Simulation summary

BCaGa2Ni2 (space group P4/mmm, tetragonal); r2SCAN; mean Bader charge (Ca): 1.36 e; mean Bader charge (Ni): -0.34 e; mean Bader charge (Ga): -0.14 e; mean Bader charge (B): -0.40 e
ZrTiSi2O8 (space group I-4m2), 1 + 1 superlattice; rigid-ion Morse (force field); volume: 10.6 Å³ per atom
kesterite Cu2GeS4Zn; r2SCAN; highest polar longitudinal frequency: 387 cm-1
CuIn36NaNi17Sn5 (space group P1, triclinic); r2SCAN; energy of formation: -0.16 eV per atom